formula & space group & case & theory & remark & result \\
\hline
monoclinic ordered ZnSnSb$_{1.5}$As$_{0.5}$ & #5 & valence-band holes & HSE06 with spin–orbit coupling & - & highest power factor over relaxation time (with a coefficient of at least 100 microvolt per K, 300 K) 3.6 ×10¹⁰ W/(m K² s); highest power factor over relaxation time (with a coefficient of at least 100 microvolt per K, 600 K) 14 ×10¹⁰ W/(m K² s); highest power factor over relaxation time (with a coefficient of at least 100 microvolt per K, 900 K) 31 ×10¹⁰ W/(m K² s) \\
monoclinic ordered LiNiGa$_{0.5}$Al$_{0.5}$O$_{3}$ & #5 & - & r2SCAN+U & - & shear modulus 109 GPa; Young's modulus 270 GPa \\
CaNi3Al2 & P6/mmm & - & r²SCAN & - & interband ε2 (0.5 eV) 68; interband ε2 (0.75 eV) 68; interband ε2 (1 eV) 42; interband ε2 (1.25 eV) 24; interband ε2 (1.5 eV) 17; interband ε2 (2 eV) 7.8 \\
O$_{0.6364}$La$_{0.1818}$Si$_{0.1818}$ glass & - & Hf$_{La}$, site-averaged & HSE06 & this method missed its lab check; a learned potential made the glass; only 2 of 6 sites gave a value & vertical level above valence band (charge 0 to -1) 5.41 eV; vertical level below conduction band (charge 0 to -1) 0.44 eV \\
tetradymite-type Bi$_{2}$TeSe$_{2}$ & - & - & r2SCAN+rVV10 & - & exfoliation energy 19.0 meV/Å² \\
trigonal ZnCoBa$_{2}$O$_{2}$S$_{2}$ & #156 & at the lattice parameters of Sr$_{2}$CoZnO$_{2}$S$_{2}$ & TPSS & - & largest spin moment on one atom 2.158 μB \\
orthorhombic Li$_{3}$PSe$_{4}$ & #31 & - & r²SCAN & - & density 3.291 g/cm³; mean distance to the nearest neighbour 2.327 Å; lattice constant a 8.185 Å; lattice constant b 6.921 Å; lattice constant c 6.550 Å; mean distance from the Li site to its 6 nearest neighbours 2.996 Å \\
triclinic C$_{9}$H$_{20}$ClO$_{3}$PV & #2 & - & r2SCAN+rVV10 & - & field gradient Vzz (Cl) 10.2 ×10²¹ V/m²; field gradient's asymmetry (Cl) 0.41; quadrupole coupling size (Cl) 20.2 MHz; highest NQR line (Cl) 10.4 MHz \\
tetragonal Au$_{2}$CaF$_{8}$ & #97 & at T = 300 K & r²SCAN & - & lattice thermal conductivity 2.4 W/(m K); isotopically pure lattice thermal conductivity 2.4 W/(m K); lattice thermal conductivity in 100 nm grains 1.8 W/(m K); lattice thermal diffusivity 1.1 mm²/s; isochoric heat capacity 2.31 MJ/(m³ K); heat capacity weighted anharmonic linewidth percent of frequency 2.9 \\
2H-TaLiSe$_{2}$ & #194 & temperature: 300 & r2SCAN+rVV10 & - & lattice thermal conductivity in its best direction at 300 K by the Boltzmann equation in r2SCAN 13.11 W/(m K); mean lattice thermal conductivity with one isotope of each element at 300 K by the Boltzmann equation in r2SCAN 10.42 W/(m K); share of the heat-carrying phonons' scattering that is by four-phonon collisions at 300 K by the Boltzmann equation in r2SCAN 7.7 %; free path beyond which half of the heat is carried at 300 K by the Boltzmann equation in r2SCAN 36.5 nm; lattice thermal conductivity along a at 300 K by the Boltzmann equation in r2SCAN 13.11 W/(m K); lattice thermal conductivity along b at 300 K by the Boltzmann equation in r2SCAN 13.11 W/(m K) \\
orthorhombic MnAg$_{2}$GeSe$_{4}$ & #31 & - & r2SCAN+rVV10 and PBEsol+U & - & strongest infrared line 256 cm-1; strongest infrared line's intensity 195 km/mol; total infrared intensity 1079 km/mol; highest polar longitudinal frequency 287 cm-1 \\
monoclinic NiAsO$_{3}$ & #14 & temperature: 300 & Boltzmann equation in PBEsol & without scattering by spins & mean lattice thermal conductivity at 300 K by the Boltzmann equation in PBEsol 1.72 W/(m K); lattice thermal conductivity in its worst direction at 300 K by the Boltzmann equation in PBEsol 1.45 W/(m K); ratio of the best direction's lattice thermal conductivity to the worst's at 300 K by the Boltzmann equation in PBEsol 1.39 \\
monoclinic ZnH$_{2}$Se$_{2}$O$_{8}$ & #14 & - & r²SCAN & - & energy above hull 15 meV/atom; cohesive energy 3.50 eV/atom; density 3.70 g/cm³ \\
Fr2NaBiH2F4 & I4/mmm & - & PET-MAD-S 1.6 (machine-learned potential) & - & bulk modulus 29 GPa \\
rhombohedral AuPd$_{2}$W & #166 & - & r2SCAN+D3(BJ)-ATM & doubtful: it includes the strain energy of another functional's geometry & formation energy 0.00 eV per atom \\
orthorhombic ordered Mg$_{0.75}$Hg$_{0.25}$O & #65 & valence-band holes & r2SCAN with spin–orbit coupling & The undoped crystal's own electrons and holes change the coefficient by 10 μV/K or more up to 10¹⁸ per cm³ at 900 K, and the second set's often at heavier doping and lower temperature too. Those values hang on the gap, and on giving electrons and holes the same relaxation time. r2SCAN usually makes a gap too narrow. HSE06 gives these bands a gap of 2.09 eV & Seebeck coefficient at 300 K (doping 1e+18 per cm³) 630 μV/K; Seebeck coefficient at 300 K (doping 1e+19 per cm³) 432 μV/K; Seebeck coefficient at 300 K (doping 1e+20 per cm³) 234 μV/K; Seebeck coefficient at 300 K (doping 1e+21 per cm³) 58 μV/K \\
trigonal Ti$_{2}$Fe$_{4}$O$_{9}$ & #147 & - & HSE06 & - & calculated least direct gap 1.14 eV \\
orthorhombic Cr$_{2}$SiO$_{6}$ & #58 & - & r2SCAN+U & - & states at the Fermi level per eV per atom of its element (Cr 3d) 0.14; states at the Fermi level per eV per atom of its element (Si 3p) 0.005; states at the Fermi level per eV per atom of its element (O 2p) 0.049 \\
triclinic GaBi$_{25}$O$_{39}$ & #1 & Bi$_{Ga}$ & HSE06 & further charges may be stable & transition level above valence band (+2/+1) 1.33 eV; transition level below conduction band (+2/+1) 2.10 eV; transition level above valence band (+1/0) 1.38 eV; transition level below conduction band (+1/0) 2.04 eV \\
monoclinic PtSrBa$_{3}$ & #12 & - & r2SCAN+rVV10 & - & magnetisation 0.019 T; spin polarisation at Fermi level 22 % \\
tetragonal ordered CuIn$_{0.5}$Al$_{0.5}$Te$_{2}$ & #82 & (001) facet, a half-occupied layer of CuIn termination above 2 Te, from the bulk band edges & HSE06 & - & surface electron affinity 3.35 eV \\
N-Si glass (42.9 at.% Si, balance N) & - & Ag$_{Si}$ & HSE06 & this method failed its lab check in oxides; a learned potential made the glass & standard deviation over sites of the transition level above valence band (0/-1) 0.34 eV; standard deviation over sites of the transition level above valence band (-1/-2) 0.33 eV; standard deviation over sites of the transition level above valence band (-2/-3) 0.26 eV; standard deviation over sites of the transition level above valence band (0/-2) 0.22 eV \\
orthorhombic Al$_{2}$ZnLa$_{8}$ & #71 & - & r²SCAN & - & nearest neighbours (La–La) 2.90 Å; nearest neighbours (La–Al) 3.31 Å; nearest neighbours (La–Zn) 3.34 Å \\
orthorhombic Pt$_{8}$La$_{2}$B & #38 & - & r²SCAN & - & interband ε2 (3 eV) 15; interband ε2 (5 eV) 7.6 \\
orthorhombic Mg$_{2}$ScSi$_{2}$ & #65 & - & r²SCAN & - & net magnetic moment 0.00 μB per atom \\
a-B$_{0.9}$Ti$_{0.1}$O$_{1.55}$/GaP & - & - & dielectric-dependent PBE0 & a learned potential made the glass; this method failed its lab check & calculated insulator gap 8.672 eV \\
monoclinic VLiF$_{4}$ & #14 & - & r2SCAN+U & - & mean electron effective mass 33.00 electron masses \\
tetragonal Sn$_{3}$CoSr & #107 & - & r²SCAN & metallic, and in good metals electrons carry most of the heat & bulk over shear modulus 2.34; longitudinal sound speed 3.92 km/s; transverse sound speed 2.05 km/s; mean sound speed 2.29 km/s; Debye temperature 236 K; minimum lattice thermal conductivity 0.53 W/(m K) \\
Sc3Cu3Sb4 & I-43d & temperature: 300, bands: hse06, carriers: holes, doping: 19 & AMSET without the carriers' screening of phonons (r2SCAN's bands fitted to HSE06's, with spin-orbit coupling) & - & mobility of holes at 300 K by AMSET 118 cm²/(V s); mobility of holes at 300 K by AMSET along the second-best axis 118 cm²/(V s); share of polar phonons in the pure crystal's scattering of holes at 300 K 89 %; rate at which polar phonons scatter holes in the pure crystal at 300 K 17.2 per ps; mobility with 10¹⁹ holes per cm³ at 300 K by AMSET 98 cm²/(V s); conductivity with 10¹⁹ holes per cm³ at 300 K by AMSET 157 S/cm \\
monoclinic ordered Hf$_{0.25}$Zr$_{0.25}$Ti$_{0.5}$Te$_{2}$ & #10 & - & HSE06+D3(BJ) & - & calculated band gap 0.00 eV \\
trigonal IrAgRb$_{2}$Cl$_{6}$ & #164 & - & HSE06 & - & density 3.782 g/cm³; mean distance to the nearest neighbour 2.611 Å; lattice constant a 7.110 Å; lattice constant c 6.856 Å; mean distance from the Rb site to its 9 nearest neighbours 3.512 Å \\
rhombohedral NiCoTaSi$_{3}$ & #160 & (11$\bar{2}$0) facet, d$_{slab}$ = 5.8 Å & HSE06 & doubtful: it includes the strain energy of another functional's geometry & surface energy 2.16 J/m² \\